Simulation summary

r2SCAN+rVV10 run on a-B72C12N16 (2.865 g/cc) (remark: a learned potential made the glass) finished: tensile modulus = 492.015 GPa, average coordination number = 4.920, bond length (mean) = 1.678 Å, per-atom formation energy = -0.058 eV/atom, pressure (p) = 11.798 GPa